| Crystal | Space group | Theory | Result |
|---|---|---|---|
| Zn₃HgSe₄ | Pmn2₁, No. 31 | r2SCAN meta-GGA | rms displacement along one axis (Zn, 0 K) 4.9 pm; rms displacement along one axis (Zn, 300 K) 12.0 pm; rms displacement along one axis (Se, 0 K) 4.3 pm; rms displacement along one axis (Se, 300 K) 10.5 pm; rms displacement along one axis (Hg, 0 K) 4.4 pm; rms displacement along one axis (Hg, 300 K) 15.0 pm |
| PdFr₂Cl₆ | Fm3̄m, No. 225 | r2SCAN meta-GGA | rms displacement along one axis (Cl, 0 K) 6.1 pm; rms displacement along one axis (Cl, 300 K) 15.1 pm; rms displacement along one axis (Pd, 0 K) 4.0 pm; rms displacement along one axis (Pd, 300 K) 12.5 pm; rms displacement along one axis (Fr, 0 K) 4.2 pm; rms displacement along one axis (Fr, 300 K) 14.8 pm |